Task: estimate the r²SCAN result for In2 Se5 [Cc, no. 9].
Answer: directionally averaged high-frequency permittivity 7.70, isotropic average of the static dielectric tensor 12.8, average polar phonon energy 16 meV and mean energy of the phonon modes ⟨Eph⟩ 16 meV

Task: estimate the r²SCAN+rVV10 and r²SCAN result for As1 P5 [Cm, no. 8].
Answer: directionally averaged high-frequency permittivity 11.85

Task: estimate the r²SCAN result for N-Nb2O5 [C2/m, no. 12].
Answer: directionally averaged high-frequency permittivity 4.88

Task: estimate the r²SCAN result for As4 Ga4 Hg1 S1 [R3m, no. 160].
Answer: directionally averaged high-frequency permittivity 11.24